{"formula": "Pr2Te4O11", "sg": "C2/c", "xc": "r²SCAN", "Cv(50 K) [J/(mol K)]": 78, "Cv(100 K) [J/(mol K)]": 173, "Cv(200 K) [J/(mol K)]": 282, "Cv(298 K) [J/(mol K)]": 337, "Cv(600 K) [J/(mol K)]": 396, "Cv(1000 K) [J/(mol K)]": 413}